Simulation summary

Crystal  Space group  Theory  Remark  Result
NaCoTaO4  Pc  r²SCAN+U  the magnetic order is undecided  maximum magnetic moment on an individual atom 2.46 μB; saturation magnetisation μ_0M_s 0.14 T; energy of the lowest non-ferromagnetic order relative to the ferromagnetic state -43 meV per magnetic atom
Sr2Pr2FeGa2ReO12  C2/c  r2SCAN meta-GGA  4f moments left out  maximum magnetic moment on an individual atom 3.82 μB; saturation magnetisation μ_0M_s 0.00 T; energy of the lowest non-ferromagnetic order relative to the ferromagnetic state -94 meV per magnetic atom
Fe7Co  Im-3m  r2SCAN meta-GGA  -  maximum magnetic moment on an individual atom 2.82 μB; saturation magnetisation μ_0M_s 2.55 T; abs((N_↑ − N_↓)/(N_↑ + N_↓)) at E_F 64 %; energy of the lowest non-ferromagnetic order relative to the ferromagnetic state 181 meV per magnetic atom
CrNbRuSe6  Pc  r²SCAN+rVV10  -  maximum magnetic moment on an individual atom 2.75 μB; saturation magnetisation μ_0M_s 0.00 T; energy of the lowest non-ferromagnetic order relative to the ferromagnetic state -11 meV per magnetic atom